Cu3Au (111) coating on polar orthorhombic hafnia-structured ZrO2 (210) / r2SCAN+rVV10 (remark: this method failed a lab check: a work of adhesion's change between two substrates) / work of separation: 1.04 J/m2 / work of adhesion (capped at twice the metal surface energy): 1.04 J/m2 / wetting angle: 111 °
Y4Mg3Ir2 (space group No. 10) / DFT-r2SCAN / width of the hyperbolic region: 0.00 eV / average interband ε₂ between 800 and 2500 nm: 37
Hg4TeSe3 (space group No. 31), (230)-oriented surface / r2SCAN+rVV10 (remark: perhaps lowered by a distortion) / E_surf: 0.2 J/m2
Mg3TeSe2 (space group No. 36) / an optimally tuned hybrid (PBE-based) / tuned percentage of short-range HF exchange: 44.9 % / position variance ⟨r²⟩ − ⟨r⟩² of the tuning Wannier function: 2.73 Å²
SrCoB (space group P4/nmm) / DFT-r2SCAN / phonon energy at which the cumulative resistivity at 77 K reaches 50% of its total: 14 meV
AgAlTi2O6 (space group No. 71) / DFT-r2SCAN / net magnetic moment μ: 0.0 μB/atom
RbKLi2O2 (space group Pcca) / r2SCAN+rVV10 / bulk modulus B0: 40 GPa
Pd4Pt2In (space group No. 12) / DFT-r2SCAN / 5p orbital population per In atom (occupied states): 2.0 / centroid of the occupied In 5p PDOS (EF = 0): -3.75 eV